DFT results

When Th5Np3S8 (R-3m, No. 166) is calculated with r2SCAN, the E_above_hull is 4 meV per atom, the cohesive energy (E_coh) is 6.20 eV per atom, the Fermi-level density of states is 0.62 per eV per atom, the unrenormalised electronic heat capacity coefficient is 23.4 mJ/(mol K²), the theoretical density is 9.62 g cm⁻³ and the ΔE_f with SOC is -2.010 eV per atom.
When ScAu3 (I4/mmm, No. 139) is calculated with r2SCAN, the E_above_hull is 50 meV per atom, the cohesive energy (E_coh) is 4.22 eV per atom, the Fermi-level density of states is 0.40 per eV per atom, the unrenormalised electronic heat capacity coefficient is 3.80 mJ/(mol K²), the theoretical density is 14.7 g cm⁻³ and the ΔE_f with SOC is -0.660 eV per atom.
We ran r2SCAN on Sr2MnPt4Si3 (P-4m2) and found that its E_above_hull is 46 meV per atom, its cohesive energy (E_coh) is 5.29 eV per atom, its Fermi-level density of states is 0.37 per eV per atom, its unrenormalised electronic heat capacity coefficient is 8.7 mJ/(mol K²), its theoretical density is 9.73 g cm⁻³ and its ΔE_f with SOC is -0.918 eV per atom.
We ran r2SCAN on Y2Ir4InSi3 (P-4m2, No. 115) and found that its E_above_hull is 91 meV per atom, its cohesive energy (E_coh) is 6.27 eV per atom, its Fermi-level density of states is 0.57 per eV per atom, its unrenormalised electronic heat capacity coefficient is 13.4 mJ/(mol K²), its theoretical density is 10.85 g cm⁻³ and its ΔE_f with SOC is -0.947 eV per atom.
When YPt5Ga2 (Immm, No. 71) is calculated with r2SCAN, the E_above_hull is 84 meV per atom, the cohesive energy (E_coh) is 5.60 eV per atom, the Fermi-level density of states is 0.38 per eV per atom, the unrenormalised electronic heat capacity coefficient is 7.12 mJ/(mol K²), the theoretical density is 14.61 g cm⁻³ and the ΔE_f with SOC is -0.789 eV per atom.
We ran r2SCAN on YFe2B2 (I4/mmm, No. 139) and found that its E_above_hull is 48 meV per atom, its cohesive energy (E_coh) is 5.51 eV per atom, its Fermi-level density of states is 0.33 per eV per atom, its unrenormalised electronic heat capacity coefficient is 3.85 mJ/(mol K²) and its theoretical density is 6.19 g cm⁻³.
When Pd6Cu5Sn (Cmmm, No. 65) is calculated with r2SCAN, the E_above_hull is 0.0 meV per atom, the cohesive energy (E_coh) is 4.20 eV per atom, the Fermi-level density of states is 0.22 per eV per atom, the unrenormalised electronic heat capacity coefficient is 6.4 mJ/(mol K²), the theoretical density is 10.72 g cm⁻³ and the ΔE_f with SOC is -0.248 eV per atom.
We ran r2SCAN on Ba3Au2Zn4 (C2/m, No. 12) and found that its E_above_hull is 31 meV per atom, its cohesive energy (E_coh) is 2.55 eV per atom, its Fermi-level density of states is 0.60 per eV per atom, its unrenormalised electronic heat capacity coefficient is 12.69 mJ/(mol K²), its theoretical density is 7.04 g cm⁻³ and its ΔE_f with SOC is -0.466 eV per atom.